formula; symmetry; theory; result
NiRuP6; C2/m; r2SCAN; "shear modulus 104 GPa; Young's modulus 253 GPa; Poisson ratio 0.22; density 4.63 g/cm³; hydrostatic bulk modulus 149 GPa; universal anisotropy index 0.02"
GaPtSb; #216; r2SCAN; states at Fermi level with spin-orbit coupling 0.30 per eV per atom